1. In4SeS3 (space group P-3m1, No. 164): PET-OMAD-S+D3(BJ) (machine-learned potential) cell volume V 406.0 Å³, number of atoms in the cell 16, volume per atom 25.37 Å³
2. IrRhIn2 (space group Fm-3m, No. 225): PET-MAD-S 1.6 (machine-learned potential) cell volume V 266.6 Å³, number of atoms in the cell 16, volume per atom 16.66 Å³